SCAN+rVV10 gives SrCdSSe (space group R3m) a volume of the conventional unit cell (hexagonal axes) of 298.1 Å³, a number of formula units Z of 3 and a volume per atom of 24.84 Å³.